{"formula": "Sc2Be3Si6O18 (bazzite, P6/mcc, Z = 2)", "source": "experimental", "cell volume V [Å³]": 713.5}
{"formula": "RbAgO (I4/mmm, 24 atoms per cell)", "source": "experimental", "cell volume V [Å³]": 569.8}